## Tl2TiO3 [Pnma], (101) surface, ending in Tl over Tl and O, from the bulk band edges
r²SCAN results
valence band maximum below the vacuum level: 4.82 eV

## triclinic hafnium titanate [P-1], (-111) surface, O termination above O and O, from the bulk band edges
HSE06 results
valence band maximum below the vacuum level: 8.54 eV

## monoclinic TiSi2O6 [C2], (001) surface
r²SCAN results
valence band maximum below the vacuum level: 8.49 eV

## GeAs2O7 [P-1], (010) surface, ending in half a plane of Ge over O, from the bulk band edges
HSE06 results
valence band maximum below the vacuum level: 9.99 eV

## rhombohedral Zr3Tl2OF12 [R-3m], (01-12) surface, Tl2F2 termination above 2 F, Zr, F, TlF2 and F, from the bulk band edges
r²SCAN results
valence band maximum below the vacuum level: 6.85 eV

## pseudocubic Si3P4 [P-43m], (110) surface, SiP2 termination above P, from the bulk band edges
r²SCAN results
valence band maximum below the vacuum level: 5.67 eV

## GaCr(BO3)2 [R-3], (01-12) surface, ending in half a plane of O over half a plane of B2O2, half a plane of O and GaCr, from the bulk band edges
r2SCAN+U results
valence band maximum below the vacuum level: 8.15 eV

## monoclinic IrSbSe4 [C2/m], (100) surface, Se termination above Se and IrSb, from the bulk band edges
HSE06 results
valence band maximum below the vacuum level: 5.66 eV

## monoclinic IrY2O6 [P2_1/c], (011) surface, O termination above Y, O and O, from the bulk band edges
HSE06 results
valence band maximum below the vacuum level: 6.17 eV

## SnNb2O6 [C2/c], (001) surface, 11.1 Å film
PBEsol results
valence band maximum below the vacuum level: 6.78 eV

## orthorhombic Sb2Te2S [Pnma], (110) surface, Te termination above Te, Sb and Sb, from the bulk band edges
HSE06 results
valence band maximum below the vacuum level: 5.08 eV

## calcium ferrite-type MgAl2O4 [Pnma], (001) surface
r²SCAN results
valence band maximum below the vacuum level: 7.25 eV

## orthorhombic GaSF [Pnnm], two-dimensional crystal, 2 layers thick
r²SCAN results
valence band maximum below the vacuum level: 8.89 eV

## cubic BiRb3 [Fm-3m], (110) surface, film thickness 15.8 Å
r²SCAN results
valence band maximum below the vacuum level: 2.55 eV

## monoclinic Mg2TeSe [Cm], (010) surface, Mg2TeSe termination above Mg2TeSe, from the bulk band edges
HSE06 results
valence band maximum below the vacuum level: 6.28 eV

## NiSeS [P213], (001) surface, 8.5 Å film
HSE06 results
valence band maximum below the vacuum level: 5.23 eV

## chalcopyrite zinc tin nitride, (101) surface, a half layer of N termination above Zn, N and Sn, from the bulk band edges
r²SCAN results
valence band maximum below the vacuum level: 6.09 eV

## monoclinic Sn2Cd2As3N [C2], (001) surface
r²SCAN results
valence band maximum below the vacuum level: 5.06 eV

## tetragonal MgSr2Ge2O7 [P-42_1m], (101) surface
r2SCAN+rVV10 results
valence band maximum below the vacuum level: 5.68 eV

## orthorhombic Ca4CN4 [Pnma], (001) surface, Ca termination above N, from the bulk band edges
r²SCAN results
valence band maximum below the vacuum level: 2.03 eV

## tetragonal ZnCdSi2As4 [I-4], (110) surface, As termination above ZnSi, from the bulk band edges
r²SCAN results
valence band maximum below the vacuum level: 5.28 eV

## orthorhombic WCs2Se4 [Pnma], (001) surface
r2SCAN+rVV10 results
valence band maximum below the vacuum level: 4.88 eV

## monoclinic FeMnBaF7 [P2_1/c], (011) surface, F termination above F, a half layer of F and BaFeF, from the bulk band edges
HSE06 results
valence band maximum below the vacuum level: 6.99 eV

## orthorhombic In2Sr3P4 [Pnnm], (010) surface, Sr termination above P, from the bulk band edges
r2SCAN+rVV10 results
valence band maximum below the vacuum level: 2.95 eV

## monoclinic HgBa2O2Br2 [C2/m], (010) surface, film thickness 8.5 Å
mBEEF results
valence band maximum below the vacuum level: 5.64 eV

## Sb2Te3 [C2/m], (001) surface, ending in 2 Te over Sb, from the bulk band edges
HSE06 results
valence band maximum below the vacuum level: 4.98 eV

## wurtzite-derived Mg2SbN3, (110) surface, film thickness 5.1 Å
PBEsol results
valence band maximum below the vacuum level: 5.26 eV

## stillwellite-type calcium borophosphate, (01-12) surface, BO2 termination above O, from the bulk band edges
HSE06 results
valence band maximum below the vacuum level: 9.25 eV

## hexagonal LaCa3N3 [P6_3/mmc], (10-10) surface
r²SCAN results
valence band maximum below the vacuum level: 2.19 eV

## Sr2FeTaO6 [P21/c], (11-3) surface
r2SCAN+U results
valence band maximum below the vacuum level: 5.75 eV

## YNb3S6 [P63/mcm], (0001) surface, ending in half a plane of Y over 3 S, from the bulk band edges
r²SCAN results
valence band maximum below the vacuum level: 2.29 eV

## Ca2LaBiTe2 [P-3m1], (01-14) surface
r2SCAN+rVV10 results
valence band maximum below the vacuum level: 3.77 eV